Computed values

Within r2SCAN + spin-orbit coupling, In₂BaP₂ [P2₁/m] (remark: The undoped crystal's own electrons and holes change the coefficient by 10 μV/K or more up to 10¹⁹ per cm³ at 900 K, and the second set's often at heavier doping and lower temperature too. Those values hang on the gap, and on giving electrons and holes the same relaxation time. r2SCAN usually makes a gap too narrow. HSE06 gives these bands a gap of 0.96 eV) is found to have a largest principal value of the undoped σ/τ tensor at 600 K of 0.011 ×10¹⁸ per Ω m s, a largest principal value of the undoped σ/τ tensor at 900 K of 0.19 ×10¹⁸ per Ω m s, a σ_2/τ (undoped, 600 K) of 0.0051 ×10¹⁸ per Ω m s, a σ_2/τ (undoped, 900 K) of 0.078 ×10¹⁸ per Ω m s, a lowest principal conductivity over scattering time at 600 K without doping of 0.0012 ×10¹⁸ per Ω m s and a lowest principal conductivity over scattering time at 900 K without doping of 0.019 ×10¹⁸ per Ω m s.
Ag₂CaAs₂ [I4/mmm] was studied in DFT (r2SCAN), where its Ag 4d orbital occupancy per atom equals 9.8, its barycentre of the filled part of the Ag 4d band referenced to the Fermi energy equals -5.20 eV, its As 4s orbital occupancy per atom equals 1.8, its barycentre of the filled part of the As 4s band referenced to the Fermi energy equals -11.37 eV, its As 4p orbital occupancy per atom equals 4.1 and its barycentre of the filled part of the As 4p band referenced to the Fermi energy equals -3.55 eV.
Within r2SCAN+rVV10, rock-salt BiDy is found to have a Dy 5d partial density of states at the Fermi level per eV per Dy atom of 0.14, a Bi 6s partial density of states at the Fermi level per eV per Bi atom of 0.001 and a Bi 6p partial density of states at the Fermi level per eV per Bi atom of 0.084.
Within DFT (r2SCAN), Y3TaO7 [C2221] (at 300 K) is found to have a wavenumber below which vibrational modes carry 50% of the heat current of 60 cm^-1 and a wavenumber below which vibrational modes carry 90% of the heat current of 210 cm^-1.
Cu₄Mg₂Li₅Ge₄ [F4̄3m] was studied in r2SCAN+rVV10, where its E_form equals -0.27 eV per atom.
ordered Mg₀.₅Hg₀.₅Se [I4̄2d] was studied in DFT (r2SCAN), where its calculated E_P at the smallest direct gap equals 2.65 eV.
Within DFT (r2SCAN), Nd2NiGe3 [Imm2] is found to have a modulus of elasticity in shear of 52 GPa and an E of 131 GPa.
Ca₅Ba [P6̄2m] was studied in DFT (r2SCAN), where its first-neighbor distance r(Ca–Ca) equals 3.97 angstrom and its nearest-neighbour Ba–Ca distance equals 4.05 angstrom.
Within r2SCAN+U, BaLu2CoO5 [Pnma] is found to have a nearest-neighbour Co–O distance of 2.00 angstrom, a nearest-neighbour Lu–O distance of 2.26 angstrom and a nearest-neighbour Ba–O distance of 2.70 angstrom.
Within the study of adsorption in HSE06 (starting from r2SCAN's structures), the ZnMg₂O₃ (101̄2) surface [P3̄m1] (remark: at this coverage) is found to have an E_ad of H using HSE06 of 1.40 eV.
A vacancy on the N sublattice (VN) in rhombohedral BaCN₂ was studied in r2SCAN with HSE06 band edges (remark: further charges may be stable; By its imaginary polar vibration the perfect crystal would distort at 0 K, and these numbers are for the undistorted form), where its unpaired electron count at charge +1 equals 0.00 and its unpaired electron count at charge 0 equals 1.
ScCe₃Rb₄Te₈ [R3̄m] was studied in r2SCAN+rVV10, where its abs(m_spin) on Ce (SOC) equals 1.03 μB.